Computed values

Crystal, Space group, Functional, Result
orthorhombic Pd₂MnSi, "Cmcm, orthorhombic", r²SCAN, cell volume (16 atoms) 234.2 Å³
orthorhombic Sc₆Ga₂Al, "Immm, orthorhombic", r²SCAN, cell volume (36 atoms) 779.4 Å³
La2Pt2IBr, C2/m, vdW-DF3-opt1, cell volume (24 atoms) 736.8 Å³; volume per atom 30.70 Å³
LiYS2, R3m, r²SCAN, "cell volume (hexagonal axes, Z = 3) 256.7 Å³"
Sc4In2O, I4/mmm, HSE, cell volume 286.6 Å³; number of atoms in the cell 14
orthorhombic KBaSrLaTi₄O₁₂, "Amm2, orthorhombic", HSE, cell volume 485.6 Å³; number of formula units Z 2
trigonal AuMgBi, "P3m1, trigonal", r²SCAN, cell volume 72.19 Å³; number of formula units Z 1; volume per atom 24.06 Å³
Zn₂SiO₄-II, -, r²SCAN, cell volume (Z = 4) 318.3 Å³; volume per atom 11.37 Å³